Calculated properties

Sb2OS2 in P-1 by HSE06+D3 => total magnetic moment per atom 0.00 μB/atom
Mg8Pt2Au in Immm by r²SCAN => ωp 5.66 eV, rms electron group velocity at EF 8.46 ×10⁵ m/s, figure of merit ρ0λ 13.4 ×10⁻¹⁶ Ω m², ωp,min 4.76 eV, maximum Drude plasma frequency 6.31 eV, best-axis ρλ 11.4 ×10⁻¹⁶ Ω m²
Pd7Li3 in C2/m by LDA (remark: doubtful: it includes the strain energy of another functional's geometry) => formation energy per atom -0.28 eV/atom
SrRuOsO6 in P312 by r²SCAN => centroid of the Sr-projected phonon DOS 121 cm⁻¹, centroid of the Ru-projected phonon DOS 256 cm⁻¹, centroid of the Os-projected phonon DOS 182 cm⁻¹, centroid of the O-projected phonon DOS 440 cm⁻¹
K5(O2)Br3 in P4/mmm by r2SCAN+rVV10 => average volume per atom 29.8 A^3/atom
Pd3Ag2Au in P21/m by r²SCAN => average volume per atom 16.1 A^3/atom
K2FeP2O7 in P-421m by r2SCAN+U => K/μ 2.04, vl 5.48 km/s, vt 2.98 km/s, average speed of sound 3.32 km/s, ΘD 400 K, minimum lattice thermal conductivity κ_min 1.0 W/m-K
NZP-type CdZr4(PO4)6, at T = 300 K by r²SCAN => wavenumber below which vibrational modes carry 90% of the heat current 258 cm⁻¹